First-principles data

| formula | symmetry | case | method | remark | surface energy [J/m2] |
|---|---|---|---|---|---|
| Zn3P2S8 | P-4n2 | (110) surface | r²SCAN | may be polar | 0.43 |
| InGaTe2 | R3m | (01-15) surface | r²SCAN | may be polar | 0.39 |
| orthorhombic SrPd4Si2 (110) surface | Cmmm | - | r²SCAN | - | 1.29 |
| orthorhombic Sc6Ru5Ag (001) surface | Immm | 13.5 Å film | r²SCAN | - | 2.15 |
| IrCo4Al5 | Cmmm | (100) surface, 8.1 Å film | HSE | doubtful: it includes the strain energy of another functional's geometry | 2.42 |
| BaAgSF | P4/nmm | (100) surface, 8.4 Å film | AM05 | doubtful: it includes the strain energy of another functional's geometry | 0.62 |
| rhombohedral Zr3TaC2N2 (11-20) surface | R-3m | 4.8 Å film | GGA-PBEsol | - | 3.37 |
| RbBa2Bi2O7 | I4/mmm | (101) surface | r²SCAN | - | 0.62 |